With r²SCAN+SOC, we obtain for Ti<sub>2</sub>NbSb (P4/mmm, No. 123) a volume of 18.1 Å³ per atom.
Calculations on the tellurium vacancy in PbSnTe<sub>2</sub> (R-3m, No. 166) (in the growth that favours it most) with r²SCAN+rVV10 with HSE06 band edges (remark: further charges may be stable) yield a formation energy with Fermi level in mid gap of 1.68 eV.
Calculations on Li<sub>4</sub>IrTcO<sub>6</sub> (C2, No. 5) with r²SCAN yield an energy above hull of 9 meV/atom, a cohesive energy of 4.85 eV/atom, a density of 6.43 g/cm³ and a formation energy with spin-orbit coupling of -1.790 eV/atom.
Calculations on Nb<sub>2</sub>V<sub>2</sub>C<sub>3</sub>(001) (C2/m, No. 12) (10.0 Å film) with HSE03 yield a density of states within about 0.2 eV of the Fermi level of 0.400 states/eV per atom.
Calculations on Ti6VSn (Amm2) with r²SCAN yield a formation energy of -0.11 eV per atom.
With r²SCAN, we obtain for VMoRh<sub>6</sub> (P-6m2, No. 187) an electrons per atom (filled shells, V 3d) of 3.7, a band centre from the Fermi level (filled shells, V 3d) of -2.29 eV, an electrons per atom (filled shells, Mo 4d) of 5.1, a band centre from the Fermi level (filled shells, Mo 4d) of -3.35 eV, an electrons per atom (filled shells, Rh 4d) of 8.2 and a band centre from the Fermi level (filled shells, Rh 4d) of -3.33 eV.
Calculations on holes in La2N2S (C2/c) with r²SCAN with spin–orbit coupling (remark: The undoped crystal's own electrons and holes change the coefficient by 10 μV/K or more up to 10¹⁹ per cm³ at 900 K, and the second set's often at heavier doping and lower temperature too. Those values hang on the gap, and on giving electrons and holes the same relaxation time. r2SCAN usually makes a gap too narrow. HSE06 gives these bands a gap of 1.26 eV) yield a highest power factor over relaxation time (300 K) of 24 ×10¹⁰ W/(m K² s), a highest power factor over relaxation time (600 K) of 50 ×10¹⁰ W/(m K² s) and a highest power factor over relaxation time (900 K) of 74 ×10¹⁰ W/(m K² s).
With rev-vdW-DF2, we obtain for TlPbSe<sub>2</sub> (Pmmn, No. 59) a net magnetic moment of 0.00 μB per atom.
With r²SCAN, we obtain for Gd<sub>3</sub>Bi<sub>5</sub>O<sub>12</sub> (I-43m, No. 217) a sizes of spin moments (with spin-orbit coupling, Gd) of 6.83 μB and a net spin moment (with spin-orbit coupling) of 6.97 μB per formula unit.
With r²SCAN, we obtain for ThPaNi<sub>2</sub>As<sub>2</sub> (P-3m1, No. 164) a states at the Fermi level per eV per atom of its element (Th 6d) of 0.80, a states at the Fermi level per eV per atom of its element (Th 5f) of 0.20, a states at the Fermi level per eV per atom of its element (Pa 6d) of 0.72, a states at the Fermi level per eV per atom of its element (Pa 5f) of 1.35, a states at the Fermi level per eV per atom of its element (Ni 3d) of 0.45 and a states at the Fermi level per eV per atom of its element (As 4s) of 0.005.
Calculations on Y<sub>4</sub>AgBiS<sub>8</sub> (R3m, No. 160) (at 600 K) with r²SCAN+rVV10 yield a lattice thermal conductivity of 0.92 W/(m K), an isotopically pure lattice thermal conductivity of 0.92 W/(m K), a lattice thermal conductivity in 100 nm grains of 0.76 W/(m K), a lattice thermal diffusivity of 0.59 mm²/s, an isochoric heat capacity of 1.56 MJ/(m³ K) and a heat capacity weighted anharmonic linewidth percent of frequency of 5.6.
With r²SCAN, we obtain for Sc3S (Cmcm) a compliances at 0 K (S11) of 7.31 1/TPa, a compliances at 0 K (S22) of 10.6 1/TPa, a compliances at 0 K (S33) of 9.44 1/TPa, a compliances at 0 K (S12) of -1.99 1/TPa, a compliances at 0 K (S13) of -2.21 1/TPa and a compliances at 0 K (S23) of -2.46 1/TPa.
Calculations on the palladium vacancy in ZnPdF<sub>6</sub> (R-3, No. 148) (in the growth that favours it most) with r²SCAN with HSE06 band edges (remark: further charges may be stable) yield a formation energy with Fermi level in mid gap of 7.21 eV.
With r²SCAN+rVV10, we obtain for C<sub>12</sub>H<sub>14</sub>CoN<sub>4</sub>O<sub>6</sub> (P-1, No. 2) a Curie Weiss temperature of -0.74 K.
With r²SCAN+rVV10, we obtain for Na<sub>2</sub>LiPbBr<sub>5</sub> (Cmc2<sub>1</sub>, No. 36) a mean Bader basin volume (Na) of 10.6 Å³, a mean Bader basin volume (Li) of 3.7 Å³, a mean Bader basin volume (Pb) of 25.1 Å³ and a mean Bader basin volume (Br) of 41.7 Å³.
With r²SCAN+rVV10, we obtain for Cs<sub>6</sub>AgBr<sub>5</sub> (C2/m, No. 12) an electrons per atom (filled shells, Cs 5p) of 6.0, a band centre from the valence band top (filled shells, Cs 5p) of -8.46 eV, an electrons per atom (filled shells, Ag 4d) of 10, a band centre from the valence band top (filled shells, Ag 4d) of -2.69 eV, an electrons per atom (filled shells, Br 4p) of 5.8 and a band centre from the valence band top (filled shells, Br 4p) of -2.47 eV.
Calculations on orthorhombic MgB<sub>12</sub>C<sub>2</sub> (at 300 K) with r²SCAN yield a median free path (heat carriers) of 110 nm, a median speed (heat carriers) of 7.9 km/s and a median lifetime (heat carriers) of 16 ps.
With r²SCAN, we obtain for HgAg2GeO4 (No. 42) a states at the Fermi level per eV per atom of its element (Ag 4d) of 0.066, a states at the Fermi level per eV per atom of its element (Hg 5d) of 0.006, a states at the Fermi level per eV per atom of its element (Ge 4s) of 0.00, a states at the Fermi level per eV per atom of its element (Ge 4p) of 0.001 and a states at the Fermi level per eV per atom of its element (O 2p) of 0.035.
With r²SCAN, we obtain for TbOCl (terbium oxide chloride) (P4/nmm, No. 129) a mean Bader basin volume (Tb) of 14.4 Å³, a mean Bader basin volume (O) of 11.9 Å³ and a mean Bader basin volume (Cl) of 24.6 Å³.
Calculations on Mo<sub>2</sub>GaC MAX phase (P6<sub>3</sub>/mmc, No. 194) with GGA-PBEsol yield a density of states within about 0.4 eV of the Fermi level of 0.582 states/eV per atom.
With r²SCAN with spin–orbit coupling, we obtain for n-type carriers in Ba<sub>2</sub>SrUO<sub>6</sub> (P2<sub>1</sub>/c, No. 14) (remark: The electrons are so heavy that they may hop rather than move in bands, which the calculation assumes) a Seebeck coefficient at 300 K (doping 1e+18 per cm³) of -798 μV/K, a Seebeck coefficient at 300 K (doping 1e+19 per cm³) of -599 μV/K, a Seebeck coefficient at 300 K (doping 1e+20 per cm³) of -400 μV/K and a Seebeck coefficient at 300 K (doping 1e+21 per cm³) of -197 μV/K.
With HSE06, we obtain for AgMg<sub>2</sub>InTe<sub>4</sub> (Pmn2<sub>1</sub>, No. 31) a theoretical least direct gap of 2.07 eV.
Calculations on hexagonal TaS<sub>2</sub>(0001) deposited on orthorhombic BaPdS<sub>2</sub>(110), coincidence cell 2 with r²SCAN+rVV10 yield a shortest distance across of 3.25 Å and an interface dipole of 2.42 eV.
Calculations on C2H2O4 (P21/c) (at 1 GPa) with HSE06+D3(BJ) yield a lowest optical phonon at the zone centre (negative if imaginary) of 70.21 cm⁻¹.